{"formula": "TiTaAgAl₅", "sg": "P4/mmm", "xc": "DFT (PBEsol)", "unit-cell volume (Z = 1) [Å³]": 128.2}
{"formula": "Lu₃Ni₅O₁₂", "sg": "Ia3̄d", "xc": "r2SCAN+U", "unit cell volume [Å³]": 1760, "number of atoms in the cell": 160, "volume per atom [Å³]": 11.00}
{"formula": "TaW₂Rh", "sg": "Fm3̄m", "xc": "BEEF-vdW", "volume of the conventional unit cell [Å³]": 260.4, "number of atoms in the cell": 16}
{"formula": "ordered In₀.₅Ga₀.₂₅Al₀.₂₅Sb₀.₇₅As₀.₂₅", "sg": "P1", "xc": "DFT (PBEsol)", "cell volume [Å³]": 238.8, "number of atoms in the cell": 8, "volume per atom [Å³]": 29.86}
{"formula": "LiBiBr₄", "sg": "R3̄m", "xc": "PBE+D3(BJ)", "conventional cell volume (hexagonal axes, 18 atoms) [Å³]": 493.6}
{"formula": "ordered HgS₀.₂₅Te₀.₇₅", "sg": "Fmm2", "xc": "PET-OMat-S (machine-learned potential)", "unit-cell volume [Å³]": 1095, "number of atoms in the cell": 32}
{"formula": "WPtNi₂Al₄", "sg": "R3m", "xc": "r2SCAN+rVV10", "cell volume (hexagonal axes, Z = 3) [Å³]": 316.9, "volume per atom [Å³]": 13.20}
{"formula": "Ag₄Cl₂IBr", "sg": "Ama2", "xc": "PET-MAD-S 1.6 (machine-learned potential)", "unit cell volume [Å³]": 922.9, "number of formula units Z": 4, "volume per atom [Å³]": 28.84}
{"formula": "α-sodium monouranate", "xc": "DFT (r2SCAN)", "unit cell volume (14 atoms) [Å³]": 193.5}
{"formula": "ordered Sn₀.₂₅Ge₀.₂₅Si₀.₅O₂", "sg": "Imm2", "xc": "DFT (r2SCAN)", "unit cell volume (24 atoms) [Å³]": 222.5, "volume per atom [Å³]": 9.273}
{"formula": "CuScSn₂O₆", "sg": "R3", "xc": "MACE-MPA-0 (machine-learned potential)", "volume of the conventional unit cell (hexagonal axes, Z = 3) [Å³]": 374.7}
{"formula": "As6S5", "sg": "P1", "xc": "r2SCAN+rVV10", "unit cell volume (Z = 3) [Å³]": 845.1}